r2SCAN meta-GGA gives Al4NbCN4 [#156] a conventional cell volume (Z = 2) of 213.8 Å³ and a volume per atom of 10.69 Å³.
DFT (PBEsol) gives SrYAgSSe2 [#63] a conventional cell volume (24 atoms) of 564.4 Å³.
SevenNet-l3i5 (machine-learned potential) predicts that Ti2Rh5Co2Al5 [#99] has a conventional cell volume of 188.7 Å³, a number of formula units Z of 1 and a volume per atom of 13.48 Å³.
r2SCAN meta-GGA gives WRh3 [#59] a conventional cell volume (Z = 2) of 112.6 Å³.
r2SCAN meta-GGA predicts that Pu2TcAu [#123] has a conventional cell volume of 85.88 Å³, a number of formula units Z of 1 and a volume per atom of 21.47 Å³.
HSE06 hybrid DFT gives AgZn2AlSe4 [#82] a conventional cell volume (Z = 2) of 382.9 Å³.
PET-OMAD-S (machine-learned potential) predicts that MgMoN2 [P63/mmc] has a conventional cell volume of 76.55 Å³ and a number of formula units Z of 2.
PET-OMat-S (machine-learned potential) gives TaSi2CGe2 [Imm2] a conventional cell volume of 213.7 Å³ and a number of formula units Z of 2.
PW91 predicts that CaCl2 [Fm-3m] has a conventional cell volume (12 atoms) of 305.2 Å³.
DFT (PBE) gives PdCrO2 [R-3m] a conventional cell volume (hexagonal axes, 12 atoms) of 136.1 Å³.
r2SCAN meta-GGA gives IrTe2 (iridium ditelluride) [#2] a conventional cell volume of 302.0 Å³ and a number of formula units Z of 4.
DFT (PBEsol) gives Pt2Si3 [#116] a conventional cell volume (Z = 4) of 305.9 Å³.
DFT (PBEsol) predicts that PdNiCuIn [#47] has a conventional cell volume (Z = 1) of 55.65 Å³.
DFT (PBEsol) predicts that MoGe [#129] has a conventional cell volume (Z = 2) of 59.71 Å³.
r2SCAN+rVV10 predicts that LiVO3 [R-3] has a conventional cell volume (hexagonal axes, Z = 6) of 285.9 Å³.
r2SCAN meta-GGA gives LaYbOs2Si2 [#99] a conventional cell volume of 122.9 Å³ and a number of atoms in the cell of 6.
PET-OMAD-S (machine-learned potential) gives Ba3Sr3Sn2PbGe3 [#5] a conventional cell volume (24 atoms) of 801.6 Å³.
SevenNet-l3i5+D3(BJ) (machine-learned potential) gives SbGa4PAs4 [Cm] a conventional cell volume of 473.4 Å³ and a number of formula units Z of 2.
r2SCAN meta-GGA gives V3MnRh4 [Pmc21] a conventional cell volume of 217.9 Å³ and a number of atoms in the cell of 16.
r2SCAN+rVV10 gives Sn2PtS6 [#164] a conventional cell volume (Z = 1) of 194.5 Å³.
MACE-MPA-0 (machine-learned potential) gives Mn14FeCo [#123] a conventional cell volume (16 atoms) of 177.2 Å³ and a volume per atom of 11.07 Å³.
r2SCAN+D3(BJ)-ATM predicts that ZrTi3Ge2 [I4mm] has a conventional cell volume of 203.8 Å³ and a number of formula units Z of 2.
r2SCAN+rVV10 gives TlHgSbCl6 [#163] a conventional cell volume of 554.4 Å³ and a number of atoms in the cell of 18.
r2SCAN meta-GGA predicts that CuGaBr4 [#112] has a conventional cell volume of 355.0 Å³ and a number of atoms in the cell of 12.
optB88-vdW predicts that SiGe [#51] has a conventional cell volume of 88.37 Å³, a number of formula units Z of 2 and a volume per atom of 22.09 Å³.
r2SCAN+U predicts that CsMn2O4 [#59] has a conventional cell volume of 426.2 Å³ and a number of atoms in the cell of 28.
r2SCAN meta-GGA gives Y9N11 [#123] a conventional cell volume (20 atoms) of 308.0 Å³.
r2SCAN meta-GGA gives NiMn5S8 [#216] a conventional cell volume (Z = 4) of 995.7 Å³ and a volume per atom of 17.78 Å³.
r2SCAN meta-GGA predicts that AgTlRuF6 [#216] has a conventional cell volume of 549.3 Å³ and a number of formula units Z of 4.
rVV10 gives 3R-MoSSe [R3m] a conventional cell volume (hexagonal axes, 9 atoms) of 178.3 Å³.
r2SCAN+U+rVV10 gives güggenite (Cu2MgO3) a conventional cell volume (Z = 2) of 117.0 Å³.
HSE06 hybrid DFT gives Hf3GeC [#63] a conventional cell volume of 334.9 Å³ and a number of formula units Z of 4.